DFT results

[LDA] chalcopyrite-type zinc germanium diphosphide: unit cell volume (16 atoms) = 306.7 Å³
[r2SCAN+SOC] TaVB₄ (space group No. 191): unit-cell volume = 50.67 Å³, number of atoms in the cell = 6, volume per atom = 8.446 Å³
[r2SCAN] LaSc5Rh4 (space group P4/mmm): conventional cell volume (10 atoms) = 192.3 Å³
[r2SCAN0] wolframite indium orthotantalate (space group No. 13): unit cell volume = 142.4 Å³, number of formula units Z = 2, volume per atom = 11.87 Å³